Calculated properties

PBEsol+DMFT gives monoclinic Nb3WB4 [Cm, #8] an electronic heat capacity coefficient of 5.216 mJ/(mol K²).
r²SCAN+U+rVV10 gives Cs2CuPdCl6 [I4/mmm] an energy above hull (E_hull) of 11 meV per atom, a density of states at the Fermi energy of 0.12 per eV per atom, a bare linear specific-heat coefficient γb of 2.8 mJ/(mol K²) and a crystal density of 4.35 g/cm³.
r²SCAN+rVV10 gives rhombohedral YAgTeS [R-3m, #166] an isochoric heat capacity CV at T = 50 K of 44.0 J/(mol K), an isochoric heat capacity CV at T = 100 K of 72.0 J/(mol K), an isochoric heat capacity CV at T = 200 K of 90.0 J/(mol K), an isochoric heat capacity CV at T = 298 K of 95.2 J/(mol K), an isochoric heat capacity CV at T = 600 K of 98.4 J/(mol K) and an isochoric heat capacity CV at T = 1000 K of 99.2 J/(mol K).
r2SCAN gives orthorhombic Pd6Cu5Bi [Cmmm, #65] an energy above hull (E_hull) of 12 meV per atom, a crystal binding energy relative to isolated atoms of 4.01 eV atom⁻¹, a density of states at the Fermi energy of 0.31 per eV per atom, a bare linear specific-heat coefficient γb of 8.6 mJ/(mol K²), a crystal density of 11.27 g/cm³ and a formation energy per atom including spin-orbit coupling of -0.129 eV atom⁻¹.
r²SCAN+rVV10 predicts that non-crystalline Ge0.2Sb0.07Te0.23S0.5 (remark: a learned potential made the glass) has a S_vib(300 K) of 4.41 k_B per atom and a ZPE of 34.8 meV per atom.
r2SCAN gives tetragonal Ti4AlGe6Si [I-4m2, #119] an energy above hull (E_hull) of 19 meV per atom, a crystal binding energy relative to isolated atoms of 4.65 eV atom⁻¹, a density of states at the Fermi energy of 0.22 per eV per atom, a bare linear specific-heat coefficient γb of 6.4 mJ/(mol K²) and a crystal density of 6.02 g/cm³.
PET-MAD, harmonic, on a structure that the potential relaxed and DFT didn't gives orthorhombic WOI2 [Pmmn, #59] a MLIP ratio of the top to the bottom of the first phonon gap (1 if gapless) of 1.08, a zero-point vibrational energy (ZPVE) from a machine-learning interatomic potential of 34.5 meV per atom and a harmonic lattice entropy at 298 K from ML force field phonons of 153.6 J/(mol K).
PBEsol+DMFT predicts that monoclinic Ir2Co4Pt [C2, #5] has an electronic heat capacity coefficient of 83.30 mJ/(mol K²).
a learned potential, harmonic, at constant volume, without any electrons' part, on a structure that the potential relaxed and DFT didn't predicts that InGaSb4 [Cm] has a constant-volume heat capacity CV at 298 K (MLIP, harmonic approximation) of 144.6 J/(mol K).
r2SCAN predicts that NiIrPt6 [I4/mmm] has an energy above hull (E_hull) of 34 meV per atom, a crystal binding energy relative to isolated atoms of 5.75 eV atom⁻¹, a density of states at the Fermi energy of 1.13 per eV per atom, a bare linear specific-heat coefficient γb of 21.20 mJ/(mol K²), a crystal density of 20.11 g/cm³ and a formation energy per atom including spin-orbit coupling of -0.010 eV atom⁻¹.
r2SCAN gives orthorhombic CaAcRhZn [Amm2, #38] an energy above hull (E_hull) of 0.0 meV per atom, a crystal binding energy relative to isolated atoms of 3.63 eV atom⁻¹, a density of states at the Fermi energy of 0.58 per eV per atom, a bare linear specific-heat coefficient γb of 5.44 mJ/(mol K²), a crystal density of 6.93 g/cm³ and a formation energy per atom including spin-orbit coupling of -0.508 eV atom⁻¹.
r2SCAN gives Ba7Sr2Ag2 [Cm] an energy above hull (E_hull) of 29 meV per atom, a crystal binding energy relative to isolated atoms of 2.23 eV atom⁻¹, a density of states at the Fermi energy of 0.66 per eV per atom, a bare linear specific-heat coefficient γb of 17.1 mJ/(mol K²) and a crystal density of 3.72 g/cm³.
PET-OMAD-S (machine-learned potential) predicts that Hf2Nb2C3N [Pmmm] has a lowest Γ-point phonon frequency excluding acoustic modes (imaginary reported as negative) of 123.1 1/cm, an orientation-averaged linear thermal expansion coefficient αL(300 K) of 6.211 ppm/°C, a Gruneisen gamma at room temperature of 1.735, an isobaric heat capacity at room temperature of 152.72 J/(mol K) and a third-law entropy at 298.15 K of 157.12 J/(mol K).
r2SCAN gives orthorhombic MgRhGa4 [Pmma, #51] an energy above hull (E_hull) of 31 meV per atom, a crystal binding energy relative to isolated atoms of 3.44 eV atom⁻¹, a density of states at the Fermi energy of 0.21 per eV per atom, a bare linear specific-heat coefficient γb of 3.06 mJ/(mol K²) and a crystal density of 6.66 g/cm³.
PBEsol+DMFT gives tetragonal NbRuCu [I4mm, #107] an electronic heat capacity coefficient of 6.189 mJ/(mol K²).
PBEsol with the coupling to phonons predicts that Nb2C [P-3m1] has an electronic specific heat coefficient γ of 4.44 mJ/(mol K²). Measurements on NbC0.5 (alloy, orthorhombic) find a Sommerfeld coefficient of 0.839 mJ/(mol K²).